crystal & symmetry & theory & direction-averaged Drude plasma frequency [eV] & direction-averaged ρλ [10⁻¹⁶ Ω m²] & Poisson's ratio (Voigt–Reuss–Hill average) \\
\hline
Cu4GaHf & F-43m, No. 216 & GGA-PBEsol & 4.098 & 11.70 & 0.428 \\